Calculated properties

Th2CmO6 [Immm, no. 71], (031) surface, on: anion by r²SCAN => energy of adsorption E_ad of H bound to an anion -2.15 eV
La2Pd4As3Sb [P-4m2] by PET-OMat-S (machine-learned potential) (remark: without LO-TO splitting) => ω_max(Γ) 225 cm⁻¹
MgSiAsP [I2_12_12_1, no. 24], oxygen replacing phosphorus (O_{P}) by r²SCAN with HSE06 band edges => number of unpaired electrons in the +1 charge state 0.00, number of unpaired electrons in the 0 charge state 1, number of unpaired electrons in the -1 charge state 0.00
VWRh6 [P4/mmm, no. 123] by PET-MAD-S 1.6 (machine-learned potential) => lowest q = 0 optical phonon frequency ν_opt (minus sign if imaginary) 106.7 cm⁻¹
SiSe2(010) [Ibam]/CrSBr(001) [Pmmn] by r²SCAN+rVV10 => interface separation energy 0.15 J m⁻², d_min (film–substrate) 3.66 angstrom, interface dipole -0.02 eV
La2Ni2Zn [Cmmm, no. 65] by r²SCAN => second-order elastic constant C11 85.7 GPa, second-order elastic constant C12 57.8 GPa, second-order elastic constant C13 57.1 GPa, second-order elastic constant C22 68.6 GPa, second-order elastic constant C23 46.6 GPa, second-order elastic constant C33 93.6 GPa
Ca2Zn15In2 [R-3m, no. 166] by r²SCAN => interband ε_2 at 0.5 eV 120, interband ε_2 at 0.75 eV 73, interband ε_2 at 1 eV 58, interband ε_2 at 1.25 eV 48, interband ε_2 at 1.5 eV 43, interband ε_2 at 2 eV 38
Tb5Ge3C [P63/mcm] by r²SCAN => color coordinate L* 73, color coordinate a* -7, CIE 1976 b* coordinate 3, CIELAB chroma C* 7